With r²SCAN, we obtain for MnNb$_{2}$O$_{6}$ (space group No. 136) a net moment of 0.00 μB per atom.
With AM05, we obtain for PdTi (space group P4/mmm) (on the lattice of PdCd) (remark: doubtful) a net moment of 0.00 μB per atom.
Calculations on Ga2AlAs2Sb (space group I-4m2) with r²SCAN yield an energy of formation of -0.41 eV per atom.
Calculations on Li2O (space group Fm-3m) (+0.75% shear strain between [001] and [110]) with rigid-ion Morse (force field) yield an energy relative to the unstrained cell of 0.097 meV/atom and a shear stress of 0.505 GPa.